{"compound": "Bi on AlGaAs2(001)", "method": "r²SCAN with HSE06 band edges", "remark": "this method failed a lab check: a barrier's change between two contacts on one III–V crystal; this method failed a lab check: a barrier's change between two nitrides or other such compounds on Si or Ge", "Schottky barrier Φn [eV]": 0.756, "Schottky barrier Φp [eV]": 0.984}
{"compound": "cubic LuS(100) on a rhombohedral BaGeF₆(011̄2) substrate", "method": "r²SCAN+rVV10 with HSE06 band edges", "remark": "this method failed a lab check: a barrier's change between two metals on one substrate", "Schottky barrier Φn [eV]": 0.55, "Schottky barrier Φp [eV]": 8.00}
{"compound": "MoB contact to diamond(100)", "method": "r²SCAN with HSE06 band edges", "remark": "this method failed its lab check", "Schottky barrier Φn [eV]": 4.70, "Schottky barrier Φp [eV]": 0.59}
{"compound": "HfGa₃ contact to β-Ga₂O₃(100)", "method": "r²SCAN with HSE06 band edges", "remark": "this method failed its lab check", "Schottky barrier Φn [eV]": 0.14, "Schottky barrier Φp [eV]": 4.05}
{"compound": "cubic FeNi₃(100) on a marcasite-type OsSb₂(101) substrate", "method": "r²SCAN+rVV10 with HSE06 band edges", "remark": "this method failed a lab check: a barrier's change between two metals on one substrate", "Schottky barrier Φn [eV]": 0.36, "Schottky barrier Φp [eV]": 0.53}
{"compound": "trigonal Ta₂C(011̄1) on a monoclinic SrBi₂O₄(100) substrate", "method": "r²SCAN+rVV10 with HSE06 band edges", "remark": "this method failed a lab check: a barrier's change between two metals on one substrate", "Schottky barrier Φn [eV]": 0.18, "Schottky barrier Φp [eV]": 3.35}
{"compound": "InAs with an Al₀.₆Si₀.₄O₁.₇ overlayer", "method": "r²SCAN with hybrid band edges", "remark": "a learned potential made the glass; this method failed its lab check", "electron injection barrier [eV]": 4.294, "hole injection barrier [eV]": 3.61}
{"compound": "AlB2-type YSi₂(101̄0) on a zircon-type ZrSiO₄(100) substrate", "method": "r²SCAN+rVV10 with HSE06 band edges", "remark": "this method failed a lab check: a barrier's change between two metals on one substrate", "Schottky barrier Φn [eV]": 1.43, "Schottky barrier Φp [eV]": 5.05}
{"compound": "Fm-3m NiSi2(110) on F-43m BeSe(110)", "method": "r²SCAN+rVV10 with HSE06 band edges", "remark": "this method failed a lab check: a barrier's change between two metals on one substrate", "Schottky barrier Φn [eV]": 1.50, "Schottky barrier Φp [eV]": 1.84}
{"compound": "hexagonal WC(101̄1) on a hexagonal SrAgP(0001) substrate", "method": "r²SCAN+rVV10 with HSE06 band edges", "remark": "this method failed a lab check: a barrier's change between two metals on one substrate", "Schottky barrier Φn [eV]": 1.03, "Schottky barrier Φp [eV]": -0.0830}
{"compound": "Ni(111)/β-gallia-type Ga₂O₃(010)", "measured": "Ni on Ga2O3 (β): Schottky barrier for electrons = 1.1 eV (298 K, Ni/Au contact, ideality factor 1.08)", "method": "r²SCAN+rVV10 with HSE06 band edges", "Schottky barrier Φn [eV]": 1.28}
{"compound": "Au(111) contact to ML SnO", "method": "r²SCAN+rVV10 with HSE06 band edges", "remark": "this method failed a lab check: a barrier's change between two contacts, against spectra", "Schottky barrier Φn [eV]": 1.461, "Schottky barrier Φp [eV]": 2.528}
{"compound": "TaAl₃ contact to AlP(001)", "method": "r²SCAN with HSE06 band edges", "remark": "this method failed its lab check", "Schottky barrier Φn [eV]": 0.02, "Schottky barrier Φp [eV]": 2.24}
{"compound": "P21/m TaSe3(10-2) on Cmc21 Ag2GeS3(100)", "method": "r²SCAN+rVV10 with HSE06 band edges", "remark": "this method failed a lab check: a barrier's change between two metals on one substrate", "Schottky barrier Φn [eV]": 0.80, "Schottky barrier Φp [eV]": 0.82}
{"compound": "PtTe contact to 4H-SiC(0001̄)", "method": "r²SCAN with HSE06 band edges", "remark": "this method failed its lab check", "Schottky barrier Φn [eV]": 1.46, "Schottky barrier Φp [eV]": 1.68}
{"compound": "TaNi₂ contact to AlN(0001̄)", "method": "r²SCAN with HSE06 band edges", "remark": "this method failed its lab check", "Schottky barrier Φn [eV]": 2.35, "Schottky barrier Φp [eV]": 3.26}